First-principles data

SG4 predicts that tetragonal ZnPbTe₂ (space group P4/mmm) has a Debye temperature from elastic constants of 183.6 K.

r2SCAN + SOC gives CB electrons in orthorhombic Cs₃OCl (space group Pnma) a peak relaxation-time-normalized power factor at 300 K with S at least 100 μV K⁻¹ in absolute value of 2.6 ×10¹⁰ W/(m K² s), a peak relaxation-time-normalized power factor at 600 K with S at least 100 μV K⁻¹ in absolute value of 8.0 ×10¹⁰ W/(m K² s) and a peak relaxation-time-normalized power factor at 900 K with S at least 100 μV K⁻¹ in absolute value of 18 ×10¹⁰ W/(m K² s).

hybrid DFT (HSE06) predicts that tetragonal AgSn₄ (space group I4/mmm) has a heat of formation of 0.14 eV per atom.

r2SCAN+rVV10 gives C13H20O5 (space group P21) a carbon 2p occupation number per atom of 2.7, a band center ε_2p − E_VBM of occupied C states of -4.83 eV, a hydrogen 1s occupation number per atom of 0.7, a band center ε_1s − E_VBM of occupied H states of -4.76 eV, an oxygen 2p occupation number per atom of 4.5 and a band center ε_2p − E_VBM of occupied O states of -3.54 eV.

DFT (r2SCAN) gives MoNi3Pt3 (space group P63/m) a N_4d(E_F) of Mo in states/(eV·Mo atom) of 0.86, a N_3d(E_F) of Ni in states/(eV·Ni atom) of 0.66 and a N_5d(E_F) of Pt in states/(eV·Pt atom) of 0.54.

r2SCAN+rVV10 gives rhombohedral Na₃NpPu₃S₈ (space group R3̄m) an effective density of states for holes at T = 300 K of 6.2e+20 cm⁻³, a splitting between the top valence band and the next same-spin band of 0.00 eV and an energy distance to the opposite-spin VBM of 0.07 eV.

DFT (r2SCAN) gives tetragonal PbB₂S₄ (space group I422) a stiffness matrix element C33 of 167.7 GPa, a stiffness matrix element C44 of 25.65 GPa, a Poisson's ratio (Voigt–Reuss–Hill average) of 0.269, a v_L (polycrystal) of 4.544 km s⁻¹, a polycrystalline transverse sound velocity of 2.553 km s⁻¹ and a Debye temperature from elastic constants of 315.2 K.

DFT (r2SCAN) gives tetragonal Zr₅Ti₄Ir₄ (space group I4/m) an electric field gradient V_zz at Ti of 5.36 ×10²¹ V/m², a η of the EFG at Ti of 0.04, a Ti quadrupolar coupling constant C_Q (absolute value) of 32.0 MHz and a frequency of the uppermost Ti NQR line of 6.86 MHz.

HSE06 + SOC gives monoclinic MgSnAsP (space group Cc) a Seebeck coefficient along the maximum-conductivity direction at zero doping and T = 900 K of -443 μV K⁻¹, a 900 K undoped thermopower along the axis of second-highest σ of -603 μV K⁻¹ and a S (undoped, third-best conducting axis, 900 K) of -684 μV K⁻¹.

hybrid DFT (HSE06) predicts that tetragonal Y₃Rh₂Pt (space group P4/mmm) has a calculated band-gap energy of 0.00 eV.

DFT (r2SCAN) gives LiYF4 (space group I41/a) (at 300 K) a Λ_median of heat-carrying phonons of 30 nm, a median speed of heat-carrying phonons of 2.8 km s⁻¹ and a median τ of heat-carrying phonons of 9.2 ps.

r2SCAN+rVV10 predicts that the (101) face of orthorhombic Ba₃Al₂P₄ (space group Pnma) (2 Ba termination above Ba, from the bulk band edges) has a surface electron affinity χ of 1.36 eV.

SevenNet-0 (machine-learned potential) gives hexagonal Hf₂CrB₆ (space group P6/mmm) a cell volume per atom of 9.2 Å³/atom.

r2SCAN with the coupling to phonons gives tetragonal Mo₂CuIn₈ (space group P4/mmm) (spin-orbit: if heavy) a γ (r2SCAN, with SOC correction if any) of 7.44 mJ/(mol K²).

r2SCAN+rVV10 predicts that monoclinic Rb₄GaBr₇ (space group C2) has an electric field gradient V_zz at Ga of 11.2 ×10²¹ V/m², a η of the EFG at Ga of 0.17, a Ga quadrupolar coupling constant C_Q (absolute value) of 46.1 MHz and a frequency of the uppermost Ga NQR line of 23.2 MHz.

hybrid DFT (HSE06) predicts that monoclinic LiTaSiO₅ (space group P2₁/c) has a calculated smallest valence-to-conduction band separation at the same k-point of 5.53 eV.

optB88-vdW predicts that a Cd_Al center in tetragonal CaGa₃Al (space group I4mm) (1 out of 9) has an average DOS within approximately ±0.4 eV of the Fermi level of 0.261 states/eV per atom.

hybrid DFT (HSE06) predicts that the (112̄0) face of trigonal MgZn₇O₈ (space group P3m1) (half a plane of Zn₄O₄ termination above MgZn₃O₄, from the bulk band edges) has a surface electron affinity χ of 4.27 eV.

DFT (r2SCAN) predicts that Cu4ZrS4 (space group I-42m) has a refractive index for light polarized perpendicular to the c axis of 2.862 and a refractive index for light polarized along the c axis of 2.815.

DFT (r2SCAN) gives cubic VRh₂Zn (space group Fm3̄m) a L* value of 79, an a* coordinate in CIELAB color space of 1, a b* (CIELAB color) of -6 and a CIELAB chroma C* of 6.

DFT (r2SCAN) gives ThCr2Si2-type TlCo2Se2 (space group I4/mmm) a linear pressure coefficient of E_g of 4.5 meV/GPa, a calculated band gap volume deformation potential of -0.20 eV, a calculated volume deformation potential of the minimum direct band gap of 0.18 eV, a fractional change in magnetic moment per fractional change in volume of 0.34 and a bulk modulus (K) of 44.2 GPa.

HSE03 predicts that MgAgScTe3 (space group Cm) (remark: doubtful) has a m_e* of 1.28 mₑ.

r2SCAN+rVV10 gives monoclinic FrCuSb₂S₄ (space group C2/c) an electric field gradient V_zz at Fr of -6.60 ×10²¹ V/m², a η of the EFG at Fr of 0.74, an electric field gradient V_zz at Cu of -4.11 ×10²¹ V/m², a η of the EFG at Cu of 0.46, a Cu quadrupolar coupling constant C_Q (absolute value) of 21.9 MHz and a frequency of the uppermost Cu NQR line of 11.3 MHz.

DFT (r2SCAN) gives AlSiO3(OH) (space group P21/c) a specific heat c_v at 298 K of 0.775 J/g·K.